DFT-r2SCAN run on tetragonal GaHfIr2 [P4/mmm, #123] finished: average interband ε₂ between 800 and 2500 nm = 13
DFT-r2SCAN run on monoclinic Pd8GeBi2 [C2/m, #12] finished: average interband ε₂ between 800 and 2500 nm = 47
DFT-r2SCAN run on monoclinic Ir3Rh3Ca2B4 [P2/m, #10] finished: average interband ε₂ between 800 and 2500 nm = 22
DFT-r2SCAN run on LaCo2Ru [R-3m] finished: average interband ε₂ between 800 and 2500 nm = 35
DFT-r2SCAN run on hexagonal Ga6LaCa2 [P6/mmm, #191] finished: average interband ε₂ between 800 and 2500 nm = 25
DFT-r2SCAN run on monoclinic Au4Cu2Pd3 [C2/m, #12] finished: average interband ε₂ between 800 and 2500 nm = 32
DFT-r2SCAN run on tetragonal BiPd15Mg4 [P4/mmm, #123] finished: average interband ε₂ between 800 and 2500 nm = 44
DFT-r2SCAN run on tetragonal PdNi4La2Sb3 [P-4m2, #115] finished: average interband ε₂ between 800 and 2500 nm = 27